Calculated properties

[DFT-r2SCAN] orthorhombic CrRh3Ga2 [#65]: E_above_hull = 27 meV per atom, cohesive energy = 4.81 eV atom⁻¹, total DOS at the Fermi energy = 0.68 per eV per atom, bare Sommerfeld coefficient = 9.60 mJ/(mol K²), theoretical density = 10.15 g/cc
[PBEsol+DMFT] orthorhombic MoGa [#62]: electronic specific-heat coefficient γ = 6.006 mJ/(mol K²)
[DFT-r2SCAN] hexagonal La6FeIn2 [#189]: E_above_hull = 72 meV per atom, cohesive energy = 3.95 eV atom⁻¹, total DOS at the Fermi energy = 0.62 per eV per atom, bare Sommerfeld coefficient = 13.05 mJ/(mol K²), theoretical density = 6.46 g/cc
[PBEsol+DMFT] cubic Cr2Ru [#227], under 4.5 GPa: electronic specific-heat coefficient γ = 6.198 mJ/(mol K²)
[DFT-r2SCAN] monoclinic KGa(SO4)2 [#12]: C_V at 50 K = 40 J/(mol K), C_V at 100 K = 91 J/(mol K), C_V at 200 K = 155 J/(mol K), C_V at 298 K = 196 J/(mol K), C_V at 600 K = 257 J/(mol K), C_V at 1000 K = 281 J/(mol K)
[DFT-r2SCAN] Mo2NiPt [Pmm2]: E_above_hull = 41 meV per atom, cohesive energy = 5.55 eV atom⁻¹, total DOS at the Fermi energy = 0.73 per eV per atom, bare Sommerfeld coefficient = 6.88 mJ/(mol K²), theoretical density = 13.08 g/cc, ΔE_f with SOC = -0.151 eV atom⁻¹
[r2SCAN+rVV10] orthorhombic Ba2SrGa [#63]: E_above_hull = 29 meV per atom, cohesive energy = 2.60 eV atom⁻¹, total DOS at the Fermi energy = 0.64 per eV per atom, bare Sommerfeld coefficient = 6.04 mJ/(mol K²), theoretical density = 3.90 g/cc
[DFT-r2SCAN] tetragonal NbFeGe [#129]: E_above_hull = 0.0 meV per atom, cohesive energy = 5.36 eV atom⁻¹, total DOS at the Fermi energy = 0.40 per eV per atom, bare Sommerfeld coefficient = 2.85 mJ/(mol K²), theoretical density = 8.23 g/cc
[r2SCAN+rVV10] hexagonal RbAmS2 [#194]: E_above_hull = 0.0 meV per atom, cohesive energy = 4.28 eV atom⁻¹, total DOS at the Fermi energy = 0.59 per eV per atom, bare Sommerfeld coefficient = 5.56 mJ/(mol K²), theoretical density = 5.77 g/cc, ΔE_f with SOC = -1.918 eV atom⁻¹
[DFT-r2SCAN] monoclinic Mg3Hf2NbN6 [#12]: E_above_hull = 56 meV per atom, cohesive energy = 5.92 eV atom⁻¹, total DOS at the Fermi energy = 0.16 per eV per atom, bare Sommerfeld coefficient = 4.6 mJ/(mol K²), theoretical density = 7.68 g/cc, ΔE_f with SOC = -1.500 eV atom⁻¹
[DFT-r2SCAN] Sm2MgGe2 [P4/mbm]: lattice vibrational entropy at 50 K = 18.5 J/(mol K), lattice vibrational entropy at 100 K = 64.0 J/(mol K), lattice vibrational entropy at 200 K = 135.0 J/(mol K), lattice vibrational entropy at 298 K = 181.5 J/(mol K), lattice vibrational entropy at 600 K = 267.0 J/(mol K), lattice vibrational entropy at 1000 K = 330.0 J/(mol K)
[DFT-r2SCAN] tetragonal Sr5InGa2 [#140]: E_above_hull = 0.0 meV per atom, cohesive energy = 2.56 eV atom⁻¹, total DOS at the Fermi energy = 0.59 per eV per atom, bare Sommerfeld coefficient = 11.04 mJ/(mol K²), theoretical density = 3.91 g/cc